Calculated properties

1. MgMn(CO3)2 (R-3), start: r²SCAN: spin-polarised G₀W₀@r2SCAN (with PBEsol+U's spin-orbit coupling added) band gap by G0W0 from r2SCAN with spin-orbit coupling 7.02 eV, splitting of the conduction edge between the spins by G0W0 from r2SCAN with spin-orbit coupling 0.00 eV, margin from the conduction edge up to the lowest empty d level by G0W0 from r2SCAN with spin-orbit coupling 0.00 eV
2. chromium arsenate (I41md), start: r²SCAN: spin-polarised G₀W₀@r2SCAN (with PBE+U's spin-orbit coupling added) band gap by G0W0 from r2SCAN with spin-orbit coupling 1.47 eV, splitting of the conduction edge between the spins by G0W0 from r2SCAN with spin-orbit coupling 0.00 eV, margin from the conduction edge up to the lowest empty d level by G0W0 from r2SCAN with spin-orbit coupling 1.44 eV